When Ta2O5-TiO2 glass (46 mol% Ta2O5, balance TiO2) is calculated with r²SCAN with HSE06's shift (remark: a learned potential made the glass), the calculated E_g (Tauc) is 4.217 eV and the real part of the refractive index at 633 nm is 2.214.

When Al2O3-Li2O glass (31 mol% Li2O, balance Al2O3) is calculated with r²SCAN with HSE06's shift (remark: a learned potential made the glass), the calculated E_g (Tauc) is 5.535 eV and the real part of the refractive index at 633 nm is 1.635.

We ran r²SCAN with HSE06's shift on Ge31Sb36Se33 glass (remark: a learned potential made the glass; this method failed a lab check: Tauc gap, between like materials) and found that its calculated E_g (Tauc) is 0.291 eV.

We ran r²SCAN with HSE06's shift on As34Ge26Se40 glass (remark: a learned potential made the glass; this method failed a lab check: Tauc gap, between like materials) and found that its calculated E_g (Tauc) is 1.229 eV.

When amorphous Ti30Nb27Zr24Si19 oxide is calculated with r²SCAN with HSE06's shift (remark: a learned potential made the glass), the calculated E_g (Tauc) is 4.301 eV and the real part of the refractive index at 633 nm is 2.145.

We ran r²SCAN with HSE06's shift on Si0.53Mg0.47OxNy glass (N/(N+O) = 0.48) (remark: a learned potential made the glass) and found that its calculated E_g (Tauc) is 4.709 eV and its real part of the refractive index at 633 nm is 1.802.

When amorphous Si27Te73 is calculated with r²SCAN with HSE06's shift (remark: a learned potential made the glass; this method failed a lab check: Tauc gap, between like materials), the calculated E_g (Tauc) is 1.075 eV.

We ran r²SCAN with HSE06's shift on Si0.77Zr0.12Ti0.11O2 glass (remark: a learned potential made the glass) and found that its calculated E_g (Tauc) is 5.106 eV and its real part of the refractive index at 633 nm is 1.603.